{"formula": "Y-Ni-Ru compound Y4NiRu2", "sg": "#166", "xc": "DFT (r2SCAN)", "energy above hull [meV/atom]": 55, "cohesive energy [eV/atom]": 5.11, "states at Fermi level [per eV per atom]": 0.47, "unenhanced Sommerfeld coefficient [mJ/(mol K²)]": 7.84, "density [g/cm³]": 6.66}
{"formula": "manganese iron iridium silicide (MnFe4IrSi2)", "sg": "#115", "xc": "DFT (r2SCAN)", "energy above hull [meV/atom]": 100, "cohesive energy [eV/atom]": 5.07, "states at Fermi level [per eV per atom]": 0.46, "unenhanced Sommerfeld coefficient [mJ/(mol K²)]": 8.72, "density [g/cm³]": 9.24, "formation energy with spin-orbit coupling [eV/atom]": -0.278}
{"formula": "strontium cerium iron oxide (Sr3CeFe2O9)", "sg": "#164", "xc": "r2SCAN+U", "energy above hull [meV/atom]": 83, "states at Fermi level [per eV per atom]": 0.07, "unenhanced Sommerfeld coefficient [mJ/(mol K²)]": 2.4, "density [g/cm³]": 5.56}
{"formula": "Ni-Au-Zn compound NiAu2Zn", "sg": "#123", "xc": "PBEsol+DMFT", "electronic heat capacity coefficient γ [mJ/(mol K²)]": 3.924}
{"formula": "Ti5Pt3", "sg": "P63/mcm", "xc": "DFT (r2SCAN)", "energy above hull [meV/atom]": 14, "cohesive energy [eV/atom]": 5.91, "states at Fermi level [per eV per atom]": 0.64, "unenhanced Sommerfeld coefficient [mJ/(mol K²)]": 12.00, "density [g/cm³]": 10.48, "formation energy with spin-orbit coupling [eV/atom]": -0.861}
{"formula": "Zr-Fe-Ga compound Zr2Fe3Ga", "sg": "#194", "xc": "DFT (r2SCAN)", "energy above hull [meV/atom]": 17, "cohesive energy [eV/atom]": 5.03, "states at Fermi level [per eV per atom]": 0.80, "unenhanced Sommerfeld coefficient [mJ/(mol K²)]": 11.34, "density [g/cm³]": 7.65}
{"formula": "Ti3Pd2Zn", "sg": "Pmmm", "xc": "DFT (r2SCAN)", "energy above hull [meV/atom]": 45, "cohesive energy [eV/atom]": 4.40, "states at Fermi level [per eV per atom]": 0.73, "unenhanced Sommerfeld coefficient [mJ/(mol K²)]": 10.32, "density [g/cm³]": 7.58}
{"formula": "La-Mg-Zn-Al compound LaMgZn2Al", "sg": "#119", "xc": "DFT (r2SCAN)", "energy above hull [meV/atom]": 8, "cohesive energy [eV/atom]": 2.82, "states at Fermi level [per eV per atom]": 0.48, "unenhanced Sommerfeld coefficient [mJ/(mol K²)]": 5.65, "density [g/cm³]": 5.03}